DFT results

We ran HSE06 + spin-orbit coupling on MgS/Al0.0625Ga0.9375As on Ge(110) (remark: this method failed a lab check: barrier for electrons) and found that its electron barrier from the first layer into the second is -0.474 eV.

We ran DFT (r2SCAN) on SrRh2(SeO3)4 (P2/m) (at 600 K) and found that its lattice thermal conductivity within one 100 nm grain (a) is 1.8 W/(m K), its lattice thermal conductivity within one 100 nm grain (b) is 2.8 W/(m K) and its lattice thermal conductivity within one 100 nm grain (c) is 1.7 W/(m K).

We ran r²SCAN shifted to the HSE06 gap on NpNaP2O7 (#5) and found that its refractive index at 589 nm (at 4° from a) is 1.65, its refractive index at 589 nm (nearly perpendicular to the ab plane) is 1.66 and its refractive index at 589 nm (along b) is 1.70.

When chalcopyrite Ga2AsP (I-42d) (at 300 K) is calculated with DFT (r2SCAN), the cubic forces at classical thermal displacements percent of harmonic is 16, the four phonon percent of heat carrying phonons scattering is 9 and the tunnelling percent of conductivity is 1.

We ran DFT (r2SCAN) on NASICON-type RbHf2P3O12 and found that its quadrupole coupling size (Hf) is 464 MHz, its highest NQR line (Hf) is 99.4 MHz, its field gradient Vzz (P) is -0.57 ×10²¹ V/m² and its field gradient's asymmetry (P) is 0.83.

When PuY2Cs3Te6 (#12) is calculated with r²SCAN+rVV10, the other spins edge below the valence band top is 0.44 eV and the other spins edge above the conduction band bottom is 0.60 eV.

We ran DFT (r2SCAN) on Ni2Pd2Pt5 (C2/m) and found that its quadrupole coupling size (Pd) is 17.3 MHz and its highest NQR line (Pd) is 5.03 MHz.

When CrBi6O12 (#148) is calculated with DFT (r2SCAN), the distance to the next valence band is 0.00 eV.

When substitutional Fe on the Cu site (Fe_Cu) in CuYSe2 (#10) (in the growth limit that most favours this defect) is calculated with r²SCAN with HSE06 band edges, the formation energy with Fermi level in mid gap is 1.14 eV.

When Au on Al's site in amorphous Al3O3N (mean over sites) is calculated with hybrid DFT (HSE06) (remark: this method missed its lab check in oxides; a learned potential made the glass), the vertical level above valence band (charge 0 to -1) is 4.03 eV, the vertical level below conduction band (charge 0 to -1) is 0.54 eV, the vertical level above valence band (charge -1 to 0) is 1.10 eV, the vertical level below conduction band (charge -1 to 0) is 3.47 eV, the vertical level above valence band (charge -1 to -2) is 4.31 eV and the vertical level below conduction band (charge -1 to -2) is 0.26 eV.

When BaNiSnSe2S2 (P4/nbm) is calculated with DFT (r2SCAN), the bulk modulus is 30 GPa.

We ran MS-PBEl on Nb2TaMo3 (P2/m) and found that its computed band gap is 0.00 eV.

When Ti2K6O7 (#14) is calculated with DFT (r2SCAN), the largest Pockels coefficient is 0.00 pm/V, the largest n3r is 0.00 pm/V and the largest n3r over the permittivity along the field is 0.00 pm/V.

When Re2La10Br15 (#2) is calculated with r²SCAN+rVV10, the electrons per atom (filled shells, Br 4p) is 5.3 and the band centre from the valence band top (filled shells, Br 4p) is -5.07 eV.

When MgAg2AsSe4 (#82) is calculated with r²SCAN+rVV10, the plasma frequency is 1.72 eV, the rms Fermi velocity is 2.38 ×10⁵ m/s, the resistivity times mean free path is 40.7 ×10⁻¹⁶ Ω m², the lowest plasma frequency is 0.91 eV, the highest plasma frequency is 2.01 eV and the resistivity times mean free path along best axis is 30.4 ×10⁻¹⁶ Ω m².

We ran DFT (r2SCAN) on NaRuO2 (C2/m) and found that its colour CIELAB (L*) is 44, its colour CIELAB (a*) is 7, its colour CIELAB (b*) is -14 and its colour CIELAB (C*) is 15.

We ran r²SCAN+U on Ni3Na2Cl8 (#166) and found that its hole mass (in the ab plane) is 2.1 m_e.

We ran DFT (r2SCAN) on CuNiPdLa2 (#11) and found that its elastic Debye temperature is 167.1 K.

When SiH (#164) is calculated with r²SCAN+rVV10 (remark: without LO-TO splitting), the top optical phonon is 2188 cm-1.

When SnErCsI6 (#149) is calculated with r²SCAN+rVV10, the mean Bader charge (Cs) is 0.84 e, the mean Bader charge (Er) is 1.91 e, the mean Bader charge (Sn) is 1.01 e and the mean Bader charge (I) is -0.63 e.

When Hf4RhIn (P4/mmm) is calculated with r²SCAN+D3(BJ), the density of states within about 0.2 eV of the Fermi level is 0.597 states/eV per atom.

When Pd2Rh2Sr3As4 (#164) is calculated with DFT (r2SCAN), the permittivity at 633 nm (ε1) is 1.5 and the permittivity at 633 nm (ε2) is 14.

We ran DFT (r2SCAN) on BaLi4 (#194) and found that its electrons per atom (filled shells, Ba 5p) is 6.0 and its band centre from the Fermi level (filled shells, Ba 5p) is -14.67 eV.

When CeTeCl (#129) is calculated with r²SCAN+rVV10, the density is 6.07 g/cm³.